First-principles data

When CoNiAg$_4$ in P4/mmm (on the lattice of CoNiCu4) is calculated with r2SCAN+rVV10, the net spin moment is 0.26 μB/atom.
We ran r²SCAN on Cu₂RhTiO₆ in R3̄m and found that its net spin moment is 0.00 μB/atom.
When HfMoSn$_2$Se$_8$ in C2/m (-2.25% biaxial strain in the (010) plane) is calculated with r2SCAN+rVV10, the net spin moment is 0.16 μB/atom.
When VO$_2$ in Imm2 is calculated with r2SCAN+U, the net spin moment is 0.00 μB/atom.
We ran r2SCAN+rVV10 on InGe$_3$Te in P3m1 and found that its net spin moment is 0.00 μB/atom.
When MnIr$_5$ in P2/m is calculated with r²SCAN, the net spin moment is 0.00 μB/atom.
When GeSi$_3$ in P$\bar{4}$m2 is calculated with r2SCAN+rVV10, the net spin moment is 0.00 μB/atom.
When Cs2K2IrO4 in C2/m is calculated with r²SCAN, the net spin moment is 0.00 μB/atom.
When Ni2TeS2 in P1 is calculated with r2SCAN+rVV10 (remark: the magnetic order is undecided), the net spin moment is 0.07 μB/atom.
We ran PBEsol+SOC on thortveitite-type Mn$_2$As$_2$O$_7$ (remark: not the ground state) and found that its net spin moment is 0.91 μB/atom.
We ran r²SCAN on Ag2HfGeO5 in Pnma and found that its net spin moment is 0.00 μB/atom.
When CeU$_4$O$_{10}$ in R$\bar{3}$m is calculated with r2SCAN+U, the net spin moment is 0.53 μB/atom.
We ran r²SCAN on MnPd6Ga2 in C2/m and found that its net spin moment is 0.00 μB/atom.
When Y$_4$CoAt$_5$ in C2/m is calculated with r2SCAN+rVV10, the net spin moment is 0.00 μB/atom.
When a CoNiZnGe(110) slab in F$\bar{4}$3m (6.0 Å film) is calculated with HSE (remark: doubtful), the net spin moment is 0.36 μB/atom.
We ran r²SCAN on Sb4S3 in Pnma and found that its net spin moment is 0.00 μB/atom.